Calculated properties

Formula & Space group & Theory & Result \\
\hline
Pt3Se4 & R-3m, rhombohedral & r2SCAN+rVV10 & mean Pt Bader volume 18.0 Å³; mean Se Bader volume 21.4 Å³ \\
SrMgPdSn2 & I-4m2, tetragonal & DFT-r2SCAN & mean Sr Bader volume 20.5 Å³; mean Mg Bader volume 7.0 Å³; mean Pd Bader volume 27.3 Å³; mean Sn Bader volume 35.2 Å³ \\
SrNi3Ti4O12 & Im-3 & r2SCAN+U & mean Sr Bader volume 13.9 Å³; mean Ni Bader volume 9.7 Å³; mean Ti Bader volume 6.7 Å³; mean O Bader volume 11.5 Å³ \\
YbRh6As4 & P-6m2, hexagonal & DFT-r2SCAN & mean Yb Bader volume 14.8 Å³; mean Rh Bader volume 15.8 Å³; mean As Bader volume 15.1 Å³ \\
Sc2Rh & Fd-3m & DFT-r2SCAN & mean Sc Bader volume 13.2 Å³; mean Rh Bader volume 29.3 Å³ \\
Bi2ScS4Br & C2/m & r2SCAN+rVV10 & mean Bi Bader volume 21.9 Å³; mean Sc Bader volume 10.2 Å³; mean S Bader volume 26.5 Å³; mean Br Bader volume 31.3 Å³ \\
MgInAl & C2/m, monoclinic & DFT-r2SCAN & mean Mg Bader volume 7.4 Å³; mean In Bader volume 31.1 Å³; mean Al Bader volume 25.3 Å³ \\
La5In2Si2 & Cmce, orthorhombic & DFT-r2SCAN & mean La Bader volume 26.3 Å³; mean In Bader volume 40.7 Å³; mean Si Bader volume 30.5 Å³ \\
Cs3BAs2 & C2/c, monoclinic & r2SCAN+rVV10 & mean Cs Bader volume 40.4 Å³; mean B Bader volume 15.7 Å³; mean As Bader volume 45.0 Å³ \\
Fr2LiRh3F12 & R-3m & DFT-r2SCAN & mean Fr Bader volume 39.8 Å³; mean Li Bader volume 3.0 Å³; mean Rh Bader volume 12.0 Å³; mean F Bader volume 13.7 Å³ \\
Hf4RuIr3 & I4/mmm, tetragonal & DFT-r2SCAN & mean Hf Bader volume 12.5 Å³; mean Ru Bader volume 19.6 Å³; mean Ir Bader volume 23.2 Å³ \\
Pt3Ga2 & P63/mmc & DFT-r2SCAN & mean Pt Bader volume 19.1 Å³; mean Ga Bader volume 13.2 Å³ \\
GeMoTe6 & C2/m, monoclinic & r2SCAN+rVV10 & mean Ge Bader volume 18.1 Å³; mean Mo Bader volume 15.9 Å³; mean Te Bader volume 32.8 Å³ \\
Sr2Pt3Zn4Al & P-4m2, tetragonal & DFT-r2SCAN & mean Sr Bader volume 17.9 Å³; mean Pt Bader volume 27.3 Å³; mean Zn Bader volume 16.0 Å³; mean Al Bader volume 13.8 Å³ \\
Hf7Co3 & P63mc & DFT-r2SCAN & mean Hf Bader volume 17.5 Å³; mean Co Bader volume 20.9 Å³ \\
Ti3Ir2Zn & P4/mmm & DFT-r2SCAN & mean Ti Bader volume 9.7 Å³; mean Ir Bader volume 21.8 Å³; mean Zn Bader volume 17.3 Å³ \\